Calculated properties

(001)-oriented Ba2Sb2O2Se3 surface (C2/m), half a plane of Se termination above Sb, Se and O by r²SCAN+rVV10 → average surface stress (fxx + fyy)/2 (positive in tension) -0.2 N/m
TiW7 (Im-3m), Ti 2p3/2 core level by HSE06 → EB referred to the Fermi level 453.25 eV
Ba2ZnFeO6 (Fm-3m) by r²SCAN+U → Ba 5p orbital occupancy per atom 5.9, band center ε_5p − EF of occupied Ba states -9.87 eV, Zn 3d orbital occupancy per atom 9.9, band center ε_3d − EF of occupied Zn states -5.19 eV, Fe 3d orbital occupancy per atom 5.7, band center ε_3d − EF of occupied Fe states -5.15 eV
Ti4Pd3Cu2 (C2/m) by r²SCAN → orbital-resolved DOS at EF for Ti 3d (eV⁻¹ per Ti atom) 0.99, orbital-resolved DOS at EF for Pd 4d (eV⁻¹ per Pd atom) 0.18, orbital-resolved DOS at EF for Cu 3d (eV⁻¹ per Cu atom) 0.13
MgFeScO4 (P4_122) by r²SCAN+U → atomic volume 11 Å³/atom
Ba6NiCu (P-31c) by GGA-PBEsol → E_form 0.0 eV/atom
Ca6N2Te3 (R-3c) by r²SCAN+rVV10 → mh (∥ ab) 1.1 m_0, effective mass of holes in the c direction 0.30 m_0
Zr3Hg2CN (R3m) by r²SCAN → mass density 9.89 g/cm³, formation energy ΔEcp relative to the most competing phases 23 meV/atom, cohesion energy 5.31 eV/atom, density of states at the Fermi level 0.35 per eV per atom
orthorhombic trizirconium tetranitride, vanadium atom occupying a Zr lattice site, 4c site (0.07, 0.25, 0.12) by r²SCAN with HSE06 band edges → zero-phonon line energy E_ZPL for capture of a hole by the defect with charge 0 1.42 eV, E_rel (h⁺ capture at q = 0) 0.56 eV, mean phonon energy ħω for hole capture at q = 0 70 meV, lower limit on the Huang–Rhys factor for hole capture by a center of charge 0 8.0, classical hole capture barrier from the configuration coordinate diagram (initial charge 0) 0.33 eV, emission maximum assuming radiative hole capture by a center of charge 0 0.85 eV
SrAuSi (P2_13) by r²SCAN → density of states at the Fermi energy 0.20 per eV per atom
Mn4ZnGaN2 (P-6m2) by r²SCAN → net magnetic moment μ 0.0 μ_B/atom
(010)-oriented YTaIr2Sb2 surface (Pmn2_1), 9.0-Å-thick slab by LDA → surface electron affinity (EA) 3.3 eV
ScTi5In2 (Amm2) by r²SCAN → density of states at the Fermi energy 0.60 per eV per atom
Na2TlPSe4 (I-42m), at 6 GPa by AK13 → computed Eg 2.5 eV
RbOsOCl4 (C2/m) by r²SCAN+rVV10 → average volume of rubidium atoms by Bader partitioning 25.1 Å3, average volume of osmium atoms by Bader partitioning 12.2 Å3, average volume of oxygen atoms by Bader partitioning 12.4 Å3, average volume of chlorine atoms by Bader partitioning 27.7 Å3
Sr3Ta2VO9 (P-3m1) by r²SCAN+U → maximum spin moment within an atomic sphere 1.97 μ_B